HSE predicts that the (011) surface of Cs2CrH4F10 (space group P21/c) (ending in HF (out of CsH2F) over HF2, CsH (out of CsH2F) and F, from the bulk band edges) has a surface ionization potential (IP) of 9.51 eV. r²SCAN gives the (010) facet of Ba$_3$CaO$_4$ (space group Amm2) (terminated by a half-occupied layer of Ba over O, from the bulk band edges) a surface ionization potential (IP) of 2.77 eV. HSE predicts that the (101) facet of FeSnF$_4$ (space group P$\bar{1}$) (terminated by F over Fe, from the bulk band edges) has a surface ionization potential (IP) of 5.55 eV. r²SCAN predicts that the (01-12) surface of rhombohedral B4C (space group R-3m) (ending in B over 2 B, from the bulk band edges) has a surface ionization potential (IP) of 5.54 eV. r²SCAN gives the (101) facet of Ga$_2$SbP (space group I$\bar{4}$2d) (terminated by a half-occupied layer of Sb over Ga, from the bulk band edges) a surface ionization potential (IP) of 4.69 eV. HSE predicts that the (100) surface of Cd4HgSe5 (space group I-4m2) (6.5 Å film) has a surface ionization potential (IP) of 6.02 eV. HSE predicts that the (010) surface of C8H8CoN4O2S2 (space group P21/c) (ending in H over H and C, from the bulk band edges) has a surface ionization potential (IP) of 5.90 eV. HSE predicts that the (001) surface of SrLu2O4 (space group Pnma) (ending in O over O and Sr, from the bulk band edges) has a surface ionization potential (IP) of 6.21 eV. r²SCAN predicts that the (10$\bar{1}$0) facet of barium zinc oxide (space group P3$_1$21) (terminated by O over BaZn, from the bulk band edges) has a surface ionization potential (IP) of 4.50 eV. HSE gives the (10$\bar{1}$4) facet of Y$_3$Mn$_2$Sb$_3$O$_{14}$ (space group R$\bar{3}$m) (terminated by a half-occupied layer of O over 3 O, from the bulk band edges) a surface ionization potential (IP) of 6.46 eV. HSE predicts that the (001) facet of CaP$_4$ (space group P2$_1$/c) (terminated by a half-occupied layer of P over Ca, from the bulk band edges) has a surface ionization potential (IP) of 3.94 eV. r²SCAN gives the (101) surface of ErPS (space group Pnma) (ending in Er over Er and S, from the bulk band edges) (remark: 4f levels left out) a surface ionization potential (IP) of 4.20 eV.